First-principles data

Task: estimate the r2SCAN+rVV10 result for YTiIr2Al (space group I-4m2, tetragonal).
Answer: cell volume V (Z = 2) 182.6 Å³

Task: estimate the r²SCAN result for La3NiIn (space group C2/m, monoclinic).
Answer: unit cell volume (Z = 4) 588.2 Å³ and volume per atom 29.41 Å³

Task: estimate the GGA-PBEsol result for HgMnPd (space group P4/nmm) (remark: not the ground state).
Answer: conventional cell volume 95.19 Å³ and number of formula units Z 2

Task: estimate the PET-OMAD-S (machine-learned potential) result for Cs2NaInF6 (space group Fm-3m).
Answer: unit cell volume (Z = 4) 700.3 Å³ and volume per atom 17.51 Å³

Task: estimate the HISS result for SnPb4Se2Te3 (space group R3m, rhombohedral).
Answer: unit cell volume (hexagonal axes) 950.5 Å³ and number of formula units Z 3

Q: What does r²SCAN give for LiMn2Si2Te6 (space group P-31c, trigonal)?
A: The unit-cell volume is 595.8 Å³, the number of formula units Z is 2 and the volume per atom is 27.08 Å³.

Task: estimate the r²SCAN result for Fe8Al2Si (space group R-3m, rhombohedral).
Answer: unit-cell volume (hexagonal axes, Z = 3) 388.7 Å³

Q: What does GGA-PBEsol give for Ta3Se8 (space group R-3, rhombohedral)?
A: The volume of the conventional unit cell (hexagonal axes) is 770.1 Å³ and the number of formula units Z is 3.

Task: estimate the r²SCAN result for Ca2TaZrO6 (space group R3, rhombohedral).
Answer: cell volume (hexagonal axes, 30 atoms) 385.0 Å³

Task: estimate the GGA-PBEsol result for KRbCu2ZrTe4 (space group P2).
Answer: cell volume (Z = 1) 269.6 Å³ and volume per atom 29.96 Å³

Task: estimate the MACE-MPA-0+D3(BJ) (machine-learned potential) result for cubic SrHfO3 (space group Pm-3m, cubic).
Answer: volume of the conventional unit cell (Z = 1) 69.88 Å³

Q: What does PET-OMat-S (machine-learned potential) give for CdHgZn2Te4 (space group I-4, tetragonal)?
A: The unit-cell volume is 525.8 Å³ and the number of formula units Z is 2.